First-principles data

Task: estimate the r²SCAN+rVV10 result for orthorhombic Ag$_2$PdCl$_4$ in Cmce.
Answer: computed band gap 1.04 eV